First-principles data

With DFT-PBEsol, we obtain for ZrHfCAs (P4/mmm) a crystal density of 9.182 g/cm3, an average nearest-neighbor distance ⟨dNN⟩ of 2.525 Å, a cell length a of 3.573 Å, a cell length c of 5.051 Å and a mean distance between the arsenic site and the 6 closest atoms of 2.526 Å.
With DFT-PBE, we obtain for the Pt-Al compound PtAl (Cmcm) a crystal density of 12.18 g/cm3, an energy relative to competing phases of 206 meV atom⁻¹, an atomization energy per atom of 5.31 eV/atom and a density of states at the Fermi level of 0.33 per eV per atom. In the lab, PtAl (P213) shows a density of 12.8 g/cm³ (X-ray).
Calculations on rock-salt TiB (Fm-3m) with DFT-PBEsol yield a computed band-gap energy of 0.0 eV. Measurements on TiB (Pnma) find a band gap of 0 eV (a metal, no gap).
Calculations on the rubidium tantalum copper phosphide Rb5TaCu2P4 (Pc) with DFT-r2SCAN yield a computed direct band gap of 0.49 eV.
Calculations on FeSi-type OsSi with DFT-PBE yield a lowest Γ-point phonon frequency excluding acoustic modes (imaginary reported as negative) of 123.2 cm⁻¹.
Calculations on Cs2MgPd3Tl4 (R-3m) with DFT-r2SCAN yield an E_form of -0.3 eV/atom.
With DFT-PBE, we obtain for Ti2HfCN2 (P3m1) an average volume per atom of 11 Å3/atom.
Calculations on the rubidium ruthenium oxide Rb3Ru2O8 (R-3m) (double counting: following, kelvin: 600) with PBEsol+DMFT at 600 K, paramagnetic yield a gap in the paramagnetic DMFT spectral function of 0.0 eV, a largest persistent on-site moment along one axis in the paramagnetic DMFT solution of 0.9 Bohr magnetons and a maximum instantaneous local moment along a single axis (DMFT) of 1.82 Bohr magnetons.
With DFT-r2SCAN, we obtain for Ba2H2Te (I4/mmm) an average volume per atom of 27 Å3/atom.
Calculations on NaH2BCO5 (P21) with G0W0 with the Bethe-Salpeter equation (from r2SCAN) (remark: estimated for the indirect exciton, with the direct one at 6.50 eV) yield a computed G0W0+BSE optical gap of 6.26 eV.
With rev-vdW-DF2, we obtain for the potassium copper sulfide KCu2S2 (Pnnm) a maximum phonon frequency ω_max at the Gamma point (no NAC) of 352 cm⁻¹.
Calculations on YFe3Co2 (P6/mmm) with DFT-PBE yield a highest magnetic moment on any atom of 2.49 Bohr magnetons, a magnetisation μ0M of 1.35 T, a Fermi-level spin polarization magnitude of 64 % and an energy change from FM to the most stable non-FM ordering of 93 meV per magnetic atom.